KNp3O9 (space group Pm) / r²SCAN shifted to the HSE06 gap / calculated absorption edge offset above E_g 0.78 eV / energy at which direct absorption first reaches 10 per micrometre 4.21 eV / α at 589 nm (direct transitions only) 0.00 per μm / limiting efficiency of a 0.5-micrometre-thick solar cell based on the direct absorption spectrum 5.8 %